First-principles data

HSE06 run on Ti2Sn (space group P63/mmc) finished: cell volume V = 107.5 Å³, number of atoms in the cell = 6
r2SCAN run on trigonal CaSr2Bi2 (space group #164) finished: unit cell volume = 194.4 Å³, number of formula units Z = 1
PBE+D3 run on MgTe (space group F-43m) finished: unit cell volume (8 atoms) = 271.1 Å³, volume per atom = 33.88 Å³
r2SCAN+rVV10 run on Sr3Al2O6 (space group R-3c) finished: cell volume (hexagonal axes, 198 atoms) = 3010 Å³
rev-vdW-DF2 run on monoclinic Sn4SeS3Te4 (space group #8) finished: conventional cell volume = 675.8 Å³, number of atoms in the cell = 24
r2SCAN+rVV10 run on triclinic tin(IV) selenide (space group #2) finished: unit cell volume = 1035 Å³, number of atoms in the cell = 39, volume per atom = 26.55 Å³
r2SCAN run on tetragonal yttrium oxytelluride (space group #139) finished: unit cell volume (10 atoms) = 191.9 Å³
r2SCAN run on orthorhombic NiRhPd (space group #25) finished: unit cell volume (Z = 2) = 79.86 Å³, volume per atom = 13.31 Å³
HSE06 run on orthorhombic K2MnO2 (space group #71) finished: volume of the unit cell = 164.0 Å³, number of atoms in the cell = 10, volume per atom = 16.40 Å³
SevenNet-0 (machine-learned potential) run on orthorhombic Si3GeO8 (space group #47) finished: volume of the unit cell = 101.4 Å³, number of formula units Z = 1
r2SCAN run on orthorhombic Fe7Ni5 (space group #65) finished: unit cell volume (Z = 2) = 274.1 Å³
HISS run on orthorhombic Ca4MgS5 (space group #71) finished: unit cell volume = 439.0 Å³, number of formula units Z = 2
r2SCAN run on tetragonal LaNiAs2 (space group #129) finished: cell volume (Z = 2) = 163.7 Å³, volume per atom = 20.46 Å³
vdW-DF3-opt2 run on orthorhombic lutetium monosilicide (space group #63) finished: conventional cell volume (Z = 4) = 157.5 Å³
r2SCAN run on tetragonal Ni4IrPt4 (space group #139) finished: cell volume V (18 atoms) = 240.1 Å³
r2SCAN run on trigonal TiTaN (space group #156) finished: cell volume V (3 atoms) = 38.35 Å³
SevenNet-0+D3(BJ) (machine-learned potential) run on hexagonal WMoSe4 (space group #187) finished: volume of the unit cell = 120.7 Å³, number of formula units Z = 1
r2SCAN-L run on hexagonal MgTa2C (space group #194) finished: volume of the conventional unit cell = 124.9 Å³, number of formula units Z = 2
SevenNet-l3i5 (machine-learned potential) run on tetragonal CaAgCoAs2 (space group #119) finished: cell volume (10 atoms) = 191.3 Å³
SevenNet-0 (machine-learned potential) run on tetragonal NbGeSb (space group #129) finished: conventional cell volume (6 atoms) = 116.8 Å³
LDA run on rock-salt CdTe (space group Fm-3m) finished: cell volume (8 atoms) = 210.4 Å³, volume per atom = 26.30 Å³
MACE-MPA-0 (machine-learned potential) run on MgSc2Zr (space group P4/mmm) finished: cell volume V (4 atoms) = 93.44 Å³, volume per atom = 23.36 Å³
PBEsol run on trigonal Cd2SbCl (space group #156) finished: unit-cell volume (4 atoms) = 114.7 Å³
PET-OMATPES (a learned potential that was trained on r2SCAN), at its own relaxed structure and not DFT's run on IrSn2 (space group Fm-3m) finished: unit cell volume = 258.0 Å³, number of atoms in the cell = 12